First-principles data

According to r2SCAN+rVV10, monoclinic C12N2Br2F8 in P2_1/c, No. 14 has a modulus of the bromine nuclear quadrupole coupling e²Qq/h of 626 MHz and a highest-frequency Br NQR line of 314 MHz. According to DFT-r2SCAN, tetragonal U2Co2In in P4/mbm, No. 127 (remark: metallic, and in good metals electrons carry most of the heat) has a ratio of bulk modulus to shear modulus of 4.00, a speed of sound (longitudinal) of 3.08 km/s, a speed of sound (transverse waves) of 1.34 km/s, a mean sound speed of 1.51 km/s, a T_Debye of 169 K and a minimum phonon thermal conductivity of 0.45 W m⁻¹ K⁻¹. At the DFT-r2SCAN level, orthorhombic V3CrRu4 in Pmmm, No. 47 shows a vanadium 3d occupation number per atom of 3.7, a V 3d-band center vs. EF (occupied states) of -2.81 eV, a chromium 3d occupation number per atom of 4.9, a Cr 3d-band center vs. EF (occupied states) of -2.24 eV, a ruthenium 4d occupation number per atom of 7.3 and a Ru 4d-band center vs. EF (occupied states) of -3.44 eV. At the r2SCAN+rVV10 shifted to the HSE06 gap level, trigonal Rb3Np2PuTe6 in P-31m, No. 162 shows a refractive index for 589 nm light polarised normal to the c axis of 2.83 and a refractive index for 589 nm light polarised parallel to the c-axis of 2.35.